Task: estimate the HSE06 hybrid DFT result for orthorhombic F8Mg2NiSr in Cmmm, #65.
Answer: calculated direct gap Eg^dir 6.50 eV